Task: estimate the r2SCAN+rVV10 result for CsCu₈ (space group P3̄m1).
Answer: cell volume (Z = 3) 567.3 Å³